Calculated properties

Calculations on orthorhombic Au$_2$O$_3$ (Fdd2) with DFT (r2SCAN) yield a mean force-constant self-term for Au of 440 N/m and a mean force-constant self-term for O of 241 N/m. Calculations on monoclinic AgInTeSe (Cc) with r2SCAN+rVV10 yield a mean force-constant self-term for Ag of 50 N/m, a mean force-constant self-term for In of 124 N/m, a mean force-constant self-term for Te of 112 N/m and a mean force-constant self-term for Se of 116 N/m. With DFT (r2SCAN), we obtain for rhombohedral Lu$_2$(CN$_2$)$_3$ (R$\bar{3}$c) a mean force-constant self-term for Lu of 223 N/m, a mean force-constant self-term for C of 901 N/m and a mean force-constant self-term for N of 523 N/m. Calculations on rhombohedral CoO (R$\bar{3}$m) with r2SCAN+U yield a mean force-constant self-term for Co of 169 N/m and a mean force-constant self-term for O of 148 N/m. Calculations on monoclinic Ca$_2$Ag$_3$RuO$_6$ (C2/m) with DFT (r2SCAN) yield a mean force-constant self-term for Ag of 130 N/m, a mean force-constant self-term for Ca of 149 N/m, a mean force-constant self-term for Ru of 498 N/m and a mean force-constant self-term for O of 190 N/m. With DFT (r2SCAN), we obtain for monoclinic CaGa$_2$O$_4$ a mean force-constant self-term for Ca of 117 N/m, a mean force-constant self-term for Ga of 385 N/m and a mean force-constant self-term for O of 237 N/m. Calculations on monoclinic GeIrS (P2$_1$/c) with DFT (r2SCAN) yield a mean force-constant self-term for Ge of 234 N/m, a mean force-constant self-term for Ir of 307 N/m and a mean force-constant self-term for S of 188 N/m. With DFT (r2SCAN), we obtain for orthorhombic BaGa$_2$O$_4$ (Ama2) a mean force-constant self-term for Ba of 89 N/m, a mean force-constant self-term for Ga of 386 N/m and a mean force-constant self-term for O of 227 N/m. With r2SCAN+U, we obtain for NiMnF6 (R-3) a mean force-constant self-term for Ni of 220 N/m, a mean force-constant self-term for Mn of 632 N/m and a mean force-constant self-term for F of 157 N/m. Calculations on orthorhombic KLaSi(CN$_2$)$_4$ (P2$_1$2$_1$2) with DFT (r2SCAN) yield a mean force-constant self-term for K of 28 N/m, a mean force-constant self-term for La of 182 N/m, a mean force-constant self-term for Si of 608 N/m, a mean force-constant self-term for C of 920 N/m and a mean force-constant self-term for N of 555 N/m. With DFT (r2SCAN), we obtain for cubic ZrNi$_4$Sn (F$\bar{4}$3m) a mean force-constant self-term for Zr of 132 N/m, a mean force-constant self-term for Ni of 140 N/m and a mean force-constant self-term for Sn of 124 N/m.